## BaCdS₂ in Pmc2₁
r2SCAN+rVV10 results
density ρ: 4.76 g/cm3
energy relative to the most stable decomposition products: 49 meV atom⁻¹
cohesion energy: 4.03 eV/atom

## NiRh₂O₄ in I4₁md
r2SCAN+U results
density ρ: 7.08 g/cm3
energy relative to the most stable decomposition products: 50 meV atom⁻¹

## SrRhInSn in R3m
r2SCAN results
volume per atom: 26.4 Å³/atom

## Zr₄CN₃ in Pm
HSE06 results
density of states within about 0.2 eV of the Fermi energy: 0.308 states/eV per atom

## RbMo₃S₃ in P6₃/m
r2SCAN results
L* value: 66
CIELAB a*: 0.00
CIELAB yellow-blue coordinate b*: -10
chroma in the CIE L*a*b* colour space: 10

## Zr₆MnRu₅ in Immm
r2SCAN results
unscreened Drude ħω_p: 4.64 eV
minimum unscreened plasma energy over polarizations: 4.53 eV
lowest plasmon energy: 11.56 eV
solar absorptance of an opaque sample: 45 %
luminous transmittance of a 10 nm thick film: 17 %
width of the energy range where the principal components of Re ε differ in sign: 0.00 eV

## Ca₃Zn₄Al₇ in C2/m
r2SCAN results
3d orbital population per Zn atom (occupied states): 9.9
mean energy of the filled zinc 3d states measured from the Fermi level: -7.74 eV
3p orbital population per Al atom (occupied states): 2.8
mean energy of the filled aluminum 3p states measured from the Fermi level: -3.02 eV

## In₄Sb₂S₃ in P3̄m1
r2SCAN+D3(BJ) results
computed VBM–CBM gap: 0.00 eV